DFT results

Compound	Space group	Theory	Result
Ga1 In1 Sb2	Pmn2_1, no. 31	PBEsol	unit cell volume 256.1 Å³; number of formula units Z 2
Ni2 Ru1 W5	P-4m2, no. 115	r2SCAN	unit-cell volume 114.3 Å³; number of formula units Z 1
ZnMoN2	P63mc	r2SCAN	cell volume (Z = 2) 83.60 Å³
chromium oxide trifluoride	P4_1, no. 76	r²SCAN+U	conventional cell volume (Z = 4) 235.4 Å³
Al2 In1 P3	P3m1, no. 156	PBE	unit cell volume (Z = 1) 135.6 Å³
O3 P1 Sc1	R3m, no. 160	SevenNet-0 (machine-learned potential)	cell volume (hexagonal axes, 15 atoms) 217.1 Å³
Cr2 P3 V1	P6_3/mcm, no. 193	r2SCAN	unit cell volume 174.5 Å³; number of atoms in the cell 12
silver tantalate	I4/mcm, no. 140	r2SCAN	cell volume V (20 atoms) 243.0 Å³
Ir1 Ru1	P-3m1, no. 164	PBEsol	cell volume 54.80 Å³; number of atoms in the cell 4; volume per atom 13.70 Å³
Al1 Cu2 Ni1	R3m, no. 160	PET-OMat-S (machine-learned potential)	cell volume (hexagonal axes, Z = 3) 147.5 Å³
Ba3 Nb2 O9 Ti1	P-3m1, no. 164	r2SCAN	unit cell volume (Z = 1) 201.7 Å³
LiCaP	Pnma	r²SCANh	cell volume V (12 atoms) 228.1 Å³; volume per atom 19.01 Å³
SiCl2	Pnma	r²SCAN+rVV10	unit-cell volume 325.9 Å³; number of atoms in the cell 12
3C-silicon carbide	F-43m, no. 216	PBE	volume of the unit cell 83.98 Å³; number of formula units Z 4; volume per atom 10.50 Å³
Al1 Au1 Nb1	P-6m2, no. 187	r2SCAN	conventional cell volume (Z = 1) 50.59 Å³
HfTiF8	Cmmm	rev-vdW-DF2	unit-cell volume (20 atoms) 258.0 Å³; volume per atom 12.90 Å³
AgAlS2	P3m1	PBEsol	unit cell volume (Z = 1) 71.47 Å³; volume per atom 17.87 Å³
ordered Hf0.25Zr0.5Ti0.25O2	I4/mmm, no. 139	MACE-MPA-0 (machine-learned potential)	conventional cell volume 259.8 Å³; number of atoms in the cell 24
Co3 Ti3 V2	Immm, no. 71	PBEsol	conventional cell volume 203.9 Å³; number of formula units Z 2
Ca1 F4 K2	I4/mmm, no. 139	r2SCAN	unit cell volume 258.4 Å³; number of formula units Z 2
Co1 Cu1 Ti2	I4/mmm, no. 139	EAM (force field)	unit cell volume (16 atoms) 233.0 Å³
Cr2 Mn1 Se4	Fd-3m, no. 227	r2SCAN	unit cell volume (Z = 8) 1211 Å³; volume per atom 21.63 Å³
TiAgIn	F-43m	HSE06	cell volume V 248.9 Å³; number of atoms in the cell 12; volume per atom 20.74 Å³
Cu4 In3 O8 Sc1	C2/m, no. 12	PBE	cell volume (32 atoms) 445.9 Å³; volume per atom 13.94 Å³